DFT results

Sc4PNS2 (P2/m) was studied in r²SCAN, where its cell volume equals 131.0 Å³ and its number of formula units Z equals 1. Within r2SCAN+rVV10, Na2PdPtIn (P3m1, no. 156) is found to have a cell volume of 106.7 Å³ and a number of atoms in the cell of 5. Within r2SCAN+U, CsCo2PaO6 (Cmcm, no. 63) is found to have a cell volume of 715.6 Å³ and a number of atoms in the cell of 40. CaSnSe2 (P4/mmm) was studied in r2SCANh, where its cell volume (Z = 1) equals 107.1 Å³. Within r²SCAN, NiRhSi2 (P4mm, no. 99) is found to have a cell volume of 49.56 Å³, a number of atoms in the cell of 4 and a volume per atom of 12.39 Å³. Li3Hg2Re3O12 (I-4m2) was studied in r²SCAN, where its cell volume (Z = 2) equals 905.6 Å³. Within r2SCAN+D3(BJ), C4H6N4O4 (R-3, no. 148) is found to have a cell volume (hexagonal axes) of 2902 Å³ and a number of atoms in the cell of 324. AgCuAl2Te4 (I-42m, no. 121) was studied in PBEsol+D3(BJ), where its cell volume equals 437.0 Å³ and its number of atoms in the cell equals 16. rucklidgeite (PbBi2Te4) (R-3m, no. 166) was studied in rev-vdW-DF2, where its cell volume (hexagonal axes) equals 729.5 Å³ and its number of atoms in the cell equals 21. Mg3Zr3N (Fd-3m, no. 227) was studied in r2SCAN+rVV10, where its cell volume (Z = 16) equals 2075 Å³ and its volume per atom equals 18.53 Å³. Within rVV10, TaPd2 (Immm, no. 71) is found to have a cell volume (Z = 2) of 97.83 Å³. magnesium germanium nitride (R3m, no. 160) was studied in GGA-PBEsol, where its cell volume (hexagonal axes) equals 143.6 Å³ and its number of atoms in the cell equals 12. IrIn4 (I4/mmm, no. 139) was studied in r²SCAN, where its cell volume equals 245.2 Å³ and its number of formula units Z equals 2. potassium polonide (I4/mmm, no. 139) was studied in r²SCAN, where its cell volume (6 atoms) equals 292.6 Å³. AuTaF6 (P42/mcm, no. 132) was studied in HSE, where its cell volume equals 256.8 Å³ and its number of atoms in the cell equals 16. Cu13Al2SnS16 (Pmm2, no. 25) was studied in r²SCAN, where its cell volume equals 577.6 Å³, its number of formula units Z equals 1 and its volume per atom equals 18.05 Å³. elpasolite Rb2KGaF6 was studied in r²SCAN, where its cell volume equals 680.0 Å³ and its number of formula units Z equals 4. Tl6AlGaPtO8 (F-43m, no. 216) was studied in GGA-PBEsol, where its cell volume equals 1084 Å³, its number of atoms in the cell equals 68 and its volume per atom equals 15.94 Å³. Within r²SCAN, Zr2Te3 (R-3, no. 148) is found to have a cell volume (hexagonal axes, Z = 6) of 866.7 Å³. Within r²SCAN, BaSrOs2O6 (P4/mmm, no. 123) is found to have a cell volume of 127.2 Å³ and a number of formula units Z of 1. Within MS-PBEl, Pt5AgSi (P4/mmm, no. 123) is found to have a cell volume (Z = 1) of 107.4 Å³. GdPd3Te6 (R-3) was studied in r2SCAN+rVV10, where its cell volume (hexagonal axes) equals 828.3 Å³ and its number of formula units Z equals 3. Within r²SCAN, HfIrSb (P-42m) is found to have a cell volume (12 atoms) of 256.3 Å³ and a volume per atom of 21.36 Å³. Within GGA-PBEsol, Zn2AlBiO6 (R3, no. 146) is found to have a cell volume (hexagonal axes, 30 atoms) of 325.2 Å³ and a volume per atom of 10.84 Å³. Si3C (R3m, no. 160) was studied in SevenNet-l3i5 (machine-learned potential), where its cell volume (hexagonal axes, Z = 3) equals 178.2 Å³. Within HSEsol, brownmillerite Sr2ScGaO5 is found to have a cell volume (36 atoms) of 496.1 Å³ and a volume per atom of 13.78 Å³. Nd2CuZn (Fm-3m, no. 225) was studied in r²SCAN, where its cell volume (16 atoms) equals 381.8 Å³. Within r²SCAN, scandium zirconate (P-1, no. 2) is found to have a cell volume of 222.9 Å³ and a number of formula units Z of 1. Within Stillinger-Weber (force field), Cd3ZnS4 (R3m, no. 160) is found to have a cell volume (hexagonal axes) of 562.3 Å³ and a number of formula units Z of 3. γ-lithium iron(III) oxide was studied in rigid-ion Morse (force field), where its cell volume (16 atoms) equals 134.2 Å³. Ru2NiSi6 (I4/mmm, no. 139) was studied in r²SCAN, where its cell volume (18 atoms) equals 255.5 Å³ and its volume per atom equals 14.20 Å³. potassium thioantimonate (I-43m, no. 217) was studied in GGA-PBEsol, where its cell volume equals 451.2 Å³ and its number of atoms in the cell equals 16.